TeSe3O12 in P2 by PBEsol => unit cell volume 179.3 Å³, number of formula units Z 1
WPS5 in C2/c by r2SCAN => unit cell volume 607.2 Å³, number of formula units Z 4
Ni5Sn2 in P4/mmm by HSE06 => unit cell volume (Z = 1) 97.01 Å³
ruthenium dioxide (RuO2) in I4/m by r2SCAN => unit cell volume 315.6 Å³, number of atoms in the cell 24, volume per atom 13.15 Å³
Sc32OsSb31 in Im-3m by PBEsol => unit cell volume 2900 Å³, number of formula units Z 2
ZrWO5 in Pmn2_1 by PBE => unit cell volume (Z = 2) 205.4 Å³
ZrI2Br in Ama2 by r2SCAN+rVV10 => unit cell volume 576.6 Å³, number of atoms in the cell 16
Sc2YAlN4 in Pmmm by PET-OMAD-S (machine-learned potential) => unit cell volume 90.33 Å³, number of atoms in the cell 8
Heusler Co2VAl by r2SCAN => unit cell volume (16 atoms) 187.0 Å³
BaCaIrZn6 in P3m1 by r2SCAN => unit cell volume 177.9 Å³, number of atoms in the cell 9
PuMoB4 in Pbam by r2SCAN => unit cell volume 256.8 Å³, number of formula units Z 4
CsCl-type TlI in Pm-3m by TPSS => unit cell volume (Z = 1) 75.70 Å³